Compound; Symmetry; System; observed; Theory; Remark; E_vac − E_CBM [eV]
C2H5KN3O3PS2 (1-10); P-1; S termination above a half layer of H and HN, from the bulk band edges; -; DFT-HSE06; -; 1.9
ZrPtSe4; C2/m; sheet, 2 layers; -; DFT (LDA); -; 5.0
ordered ZnSe0.75S0.25 (10-116); R3m; Zn4Se3S termination above Zn4Se3S, from the bulk band edges; -; DFT-HSE06; -; 3.8
KErW2O8 (021); C2/c; O (out of 3 O) termination above O, K, 2 O (out of 3 O) and W2O, from the bulk band edges; -; DFT-r2SCAN; 4f levels left out; 3.6
CaGeSeO6 (11-20); P312; 4.9 Å thick; -; DFT-PBEsol; -; 4.1
YInO3; Pnma; (001) surface, ending in 2 O over O, from the bulk band edges; -; DFT-r2SCAN; -; 2.7
RbC2N7O6 (001); P-1; O termination above N, from the bulk band edges; -; DFT-HSE06; -; 4.5
R-Nb2O5; C2/m; (311) surface, ending in half a plane of O over half a plane of Nb, half a plane of O and O, from the bulk band edges; Nb2O5 (phase not stated): surface electron affinity = 4.25 eV; DFT-r2SCAN; -; 6.0
HgBeTe2 (102); I-42d; Te termination above Hg2Be2Te2, from the bulk band edges; -; r2SCAN+rVV10; -; 3.9
KBr3 (11-20); R-3m; 10.6 Å thick; -; PBEsol+D3(BJ); -; 4.2
Bi3RuO7 (001); C222_1; Bi2O3 termination above 2 O, from the bulk band edges; -; DFT-r2SCAN; -; 4.0
Mg2CdZn2Se5; Imm2; (010) surface, ending in CdSe over ZnSe, from the bulk band edges; -; r2SCAN+rVV10; -; 4.1
Ca4Bi6O13; Amm2; (120) surface, ending in 3 O over Ca, from the bulk band edges; -; DFT-HSE06; -; 3.0
ordered Sr0.5Ca0.5MoO4 (110); I-4m2; 2 O termination above CaMo, from the bulk band edges; -; DFT-HSE06; -; 3.8
LaAg(SeO4)2; P-1; (001) surface, ending in O over O and O, from the bulk band edges; -; DFT-r2SCAN; -; 4.0
La5O2NS4 (201); C2/m; S termination above N, from the bulk band edges; -; DFT-r2SCAN; -; 3.0
BeSnSb2 (110); I-42d; Sb termination above BeSn, from the bulk band edges; -; DFT-HSE06; -; 4.2
Nb2Ru3Ge2 (01-15); R3m; Nb termination above Ru and Ge, from the bulk band edges; -; DFT-r2SCAN; -; 3.6
ordered Mg0.25Hg0.75Te (100); Pmn2_1; MgHgTe2 termination above Hg2Te2, from the bulk band edges; -; DFT-HSE06; -; 4.6
Tm(SeO3)Cl; Pnma; (101) surface, ending in O (out of SeO) over Se (out of SeO) and Cl, from the bulk band edges; -; DFT-HSE06; 4f levels left out; 2.6
NdFe3(BO3)4 (11-23); R32; O termination above 2 O, O and Nd, from the bulk band edges; -; r2SCAN+U; 4f levels left out; 4.3
BaAg2SiSe2Te2; C2; (100) surface, 11.0 Å film; -; vdW-DF-cx; doubtful: the cells may differ in a second way, such as a distortion that only some of them made, so their differences needn't come from the stated change; 3.6
CaMg5As4 (0001); P-3m1; a half layer of Mg termination above As, from the bulk band edges; -; DFT-r2SCAN; -; 2.3
Ba3Si4 (100); P4_2/mnm; a half layer of Ba termination above Si, from the bulk band edges; -; DFT-HSE06; The ionisation energy lies outside the usual range, so it may be wrong; 1.5